Simulation summary

WMoSe2Te2 (space group P3m1)
functional: r2SCAN+rVV10
cell volume V: 276.7 Å³
number of formula units Z: 2